Calculated properties

crystal & symmetry & theory & remark & result \\
\hline
triclinic Ba2OHI & P1, No. 1 & hybrid DFT (HSE06) & doubtful: it includes the strain energy of another functional's geometry & relative energy E_rel (reference: C2/m ordering) 40.78 meV per atom \\
rhombohedral Sr2AgP & R-3m, No. 166 & r2SCAN+rVV10 & - & hole effective mass in the ab plane 4.7 m0; c-axis hole effective mass 6.3 m0 \\